Calculated properties

When PdGeTe4 [P2/m] is calculated with the bands' velocities (r2SCAN, with PBEsol's spin-orbit correction), the plasma energy ħω_p calculated with r2SCAN, including any SOC shift is 5.05 eV.
We ran the bands' velocities (r2SCAN, with PBEsol's spin-orbit correction) on Mg1 Pt5 Si1 [No. 123] and found that its plasma energy ħω_p calculated with r2SCAN, including any SOC shift is 4.34 eV.